Computed values

[DFT (r2SCAN)] Zr2TiNS2 (P63/mmc): total spin moment per formula unit = 0.00 μB
[DFT (r2SCAN)] BiCo3La3 (P2_1/m): total magnetic moment = 0.00 μB per formula unit
[CAM-B3LYP] CoMgNa2F6 (R3) (remark: another spin order may be lower): total magnetic moment = 3.0 μB per formula unit
[DFT (LDA)] Mn3ZnS2Te2 (R3m) (remark: not the ground state): magnetic moment per formula unit = 14.88 μB
[r2SCAN+rVV10] CdMg3S4 (Pmn2_1): total magnetic moment = 0.00 μB per formula unit
[MS-PBEl] CoAg2CuIn2 (P3m1) (remark: another spin order may be lower): total magnetic moment = 1.84 μB/formula unit
[r2SCAN+rVV10] LaNa3Sb2 (Pmn2_1): M_tot per f.u. = 0.00 μ_B
[DFT-PBEsol] ZrGd3O (P-4m2): net magnetic moment = 0.00 μB per formula unit
[DFT (r2SCAN)] YRh4B4 (P42/nmc): net magnetic moment = 0.00 μB per formula unit
[mTASK] VRbBr3 (P6_3/mmc) (remark: not the ground state): magnetic moment = 3.0 μB per formula unit
[DFT (r2SCAN)] Nb20ScGdLi2O32 (P1) (remark: the magnetic order is undecided): magnetic moment = 7.00 μB/formula unit
[DFT (r2SCAN)] Nb17SmO44 (I-4) (remark: 4f moments left out): total spin moment per formula unit = 0.00 μB
[DFT (r2SCAN)] W2NiO6 (P2_1/c): magnetic moment = 0.00 μB/formula unit
[hybrid DFT (HSE06)] TlAlGeO4 (P31c): total spin moment = 0.00 μB/formula unit
[r2SCAN+rVV10] ZnLi7B3N6 (C2): magnetic moment per formula unit = 0.00 μB
[DFT-PBEsol] Ir3PtNi2 (P3m1) (remark: another spin order may be lower): total magnetic moment = 1.52 μB per formula unit